Computed values

Ca2O2Br3 (space group C2/m) | SevenNet-l3i5 (machine-learned potential) | conventional cell volume (Z = 2) 394.5 Å³
Zr4HfC4 (space group P63/mmc) | DFT-r2SCAN | unit cell volume (18 atoms) 260.8 Å³ | volume per atom 14.49 Å³
titanium orthosilicate (space group P2) | DFT-r2SCAN | unit-cell volume (18 atoms) 293.1 Å³ | volume per atom 16.28 Å³
Ga3Co4Ti (space group I4/mmm) | DFT-r2SCAN | unit cell volume 191.8 Å³ | number of formula units Z 2
Al2Pd3Ca (space group P6/mmm) | DFT-HSE06 | volume of the unit cell 106.9 Å³ | number of formula units Z 1
Lu2BiO2 (space group I4/mmm) | DFT-PBEsol | cell volume V 186.6 Å³ | number of formula units Z 2
Y7HgS5 (space group Cmcm) | r2SCAN+rVV10 | volume of the unit cell 1185 Å³ | number of atoms in the cell 52
PbSi7C8 (space group R3m) | PET-OMat-S+D3(BJ) (machine-learned potential) | unit cell volume (hexagonal axes, Z = 3) 533.3 Å³
rock salt silver chloride | PBE+D3(BJ) | unit cell volume 169.2 Å³ | number of formula units Z 4 | volume per atom 21.15 Å³
WMoNaK3O8 (space group P3m1) | DFT-HSE06 | conventional cell volume (14 atoms) 247.1 Å³ | volume per atom 17.65 Å³
Lu4Cu3ZnSn4 (space group P3m1) | DFT-r2SCAN | volume of the conventional unit cell (Z = 1) 247.3 Å³ | volume per atom 20.61 Å³
tantalum arsenide (space group I41md) | TPSS | unit-cell volume (8 atoms) 139.1 Å³
Re2TlCsO8 (space group P-3m1) | r2SCAN+rVV10 | unit-cell volume 290.9 Å³ | number of atoms in the cell 12 | volume per atom 24.24 Å³
PdBaF5 (space group C2/c) | DFT-r2SCAN | cell volume V 412.4 Å³ | number of formula units Z 4
TiYSi (space group P4/nmm) | r2SCAN+rVV10 | conventional cell volume (Z = 2) 123.2 Å³ | volume per atom 20.53 Å³
strontium stannate (space group P4/mbm) | PET-MAD-S 1.6 (machine-learned potential) | unit cell volume 132.8 Å³ | number of formula units Z 2
Ca2GeTe3 (space group P-3m1) | PET-OMAD-S (machine-learned potential) | unit cell volume (Z = 1) 177.7 Å³
Zn2TeSe (space group Cm) | DFT-PBEsol | volume of the unit cell 477.6 Å³ | number of formula units Z 4 | volume per atom 29.85 Å³
Ge5SiN8 (space group I-4) | PET-OMat-S (machine-learned potential) | cell volume 316.8 Å³ | number of atoms in the cell 28
WGeSi (space group P-62m) | optB88-vdW | volume of the unit cell (9 atoms) 141.5 Å³
SnRuVTi (space group F-43m) | DFT-PBEsol | volume of the conventional unit cell 248.6 Å³ | number of formula units Z 4
Ni6CSi2 (space group P-62m) | DFT-PBEsol | unit cell volume 88.95 Å³ | number of atoms in the cell 9
Ga4Al3InAs6Bi2 (space group Cm) | GFN1-xTB (tight binding) | cell volume V (32 atoms) 833.9 Å³ | volume per atom 26.06 Å³
Al2Ga3P2As3 (space group R3m) | DFT-r2SCAN | unit-cell volume (hexagonal axes) 654.5 Å³ | number of formula units Z 3
Sc2Pb (space group P63/mmc) | DFT-PBE | unit-cell volume 142.1 Å³ | number of formula units Z 2 | volume per atom 23.68 Å³
InMoHf2 (space group P4/mmm) | r2SCAN+rVV10 | volume of the unit cell (Z = 1) 78.92 Å³ | volume per atom 19.73 Å³
Ni4ErY3Sb4 (space group P-43m) | DFT-PBEsol | cell volume 246.5 Å³ | number of atoms in the cell 12 | volume per atom 20.54 Å³
ZnCdTe2 (space group P-4m2) | DFT-PBE | volume of the unit cell 130.0 Å³ | number of formula units Z 1
In2Mn6B (space group Fm-3m) | DFT-r2SCAN | cell volume 547.6 Å³ | number of formula units Z 4 | volume per atom 15.21 Å³
Tl2Zr3C2 (space group R-3m) | DFT-r2SCAN | cell volume V (hexagonal axes, Z = 3) 376.3 Å³
RhCoMnHf (space group F-43m) | DFT (LDA) | unit-cell volume 220.4 Å³ | number of formula units Z 4
Rb3TiF6 (space group I4/mmm) | r2SCAN+U | unit-cell volume (Z = 2) 386.2 Å³